Simulation summary

Task: estimate the DFT (PBEsol) result for monoclinic InMnF3 (space group C2/m) (remark: not the ground state; doubtful: it relaxed to a cell whose proportions differ from the given one's by over 8%).
Answer: volume of the unit cell 330.0 Å³ and number of formula units Z 4

Q: What does r2SCAN meta-GGA give for tetragonal Ru2AlGe (space group P4/mmm)?
A: The unit cell volume is 53.08 Å³ and the number of formula units Z is 1.

Task: estimate the r²SCAN+rVV10 result for rhombohedral K4CaCr3F12 (space group R-3).
Answer: unit cell volume (hexagonal axes) 888.0 Å³ and number of atoms in the cell 60

Task: estimate the r2SCAN meta-GGA result for trirutile zinc tantalate.
Answer: unit cell volume 206.5 Å³ and number of atoms in the cell 18

Q: What does CHGNet 0.3.0 (machine-learned potential) give for cubic SrAlO3 (space group Pm-3m)?
A: The unit-cell volume (Z = 1) is 56.44 Å³.

Q: What does DFT (PBE) give for tetragonal Rb2KScF6 (space group I4/m)?
A: The unit cell volume is 383.0 Å³ and the number of formula units Z is 2.

Task: estimate the DFT (PBEsol) result for orthorhombic Pd2GeSi (space group Pmn21).
Answer: unit-cell volume 123.8 Å³, number of atoms in the cell 8 and volume per atom 15.47 Å³

Q: What does DFT (PBEsol) give for trigonal LaYCu2Ga2 (space group P-3m1)?
A: The unit-cell volume (Z = 1) is 120.1 Å³.

Task: estimate the MACE-MPA-0 (machine-learned potential) result for RuCo2Ni2 (space group C2/m).
Answer: unit cell volume 117.9 Å³, number of atoms in the cell 10 and volume per atom 11.79 Å³

Q: What does r2SCAN meta-GGA give for monoclinic YGaAl (space group C2/m)?
A: The conventional cell volume (12 atoms) is 246.4 Å³.

Q: What does PBE+D3(BJ) give for trigonal Cu2CdSnO4 (space group P-3m1)?
A: The volume of the conventional unit cell is 103.9 Å³, the number of formula units Z is 1 and the volume per atom is 12.98 Å³.

Q: What does r2SCAN meta-GGA give for MgTeO4 (space group P2/c)?
A: The conventional cell volume (12 atoms) is 131.3 Å³.

Q: What does r2SCAN meta-GGA give for monoclinic Ba2V3O9 (space group P21)?
A: The volume of the conventional unit cell (28 atoms) is 417.5 Å³.

Q: What does r2SCAN meta-GGA give for EuRhIn2 (space group Cmcm)?
A: The cell volume V (Z = 4) is 365.8 Å³.

Q: What does DFT (PBEsol) give for monoclinic TaTiHf3NbSi4 (space group Pm)?
A: The unit cell volume (10 atoms) is 164.0 Å³.

Q: What does r²SCAN+rVV10 give for Cs2PIBr6 (space group Fm-3m)?
A: The volume of the unit cell (40 atoms) is 1442 Å³ and the volume per atom is 36.05 Å³.

Q: What does GFN1-xTB (tight binding) give for alpha-Sn (space group Fd-3m)?
A: The cell volume (8 atoms) is 275.4 Å³.

Task: estimate the r2SCAN meta-GGA result for Hf2Rh3In2 (space group R3m).
Answer: cell volume (hexagonal axes) 386.6 Å³ and number of formula units Z 3

Q: What does r2SCAN meta-GGA give for CuHfF2 (space group P2/c)?
A: The volume of the unit cell (Z = 10) is 520.8 Å³ and the volume per atom is 13.02 Å³.

Q: What does r2SCAN meta-GGA give for triclinic Sn3Si3Bi (space group P1)?
A: The unit-cell volume (Z = 10) is 2099 Å³ and the volume per atom is 29.98 Å³.

Task: estimate the RPBE result for α-dysprosium(III) sulfide.
Answer: unit cell volume 446.2 Å³ and number of atoms in the cell 20

Task: estimate the DFT (PBE) result for VRu2Si2 (space group C2/m).
Answer: volume of the conventional unit cell (20 atoms) 271.6 Å³

Q: What does DFT-LDA give for monoclinic Cu2SnSeS2 (space group Cc)?
A: The conventional cell volume is 489.9 Å³ and the number of atoms in the cell is 24.

Q: What does BEEF-vdW give for rhombohedral Cd3Zn2S4Se (space group R3m)?
A: The cell volume V (hexagonal axes, 30 atoms) is 743.7 Å³.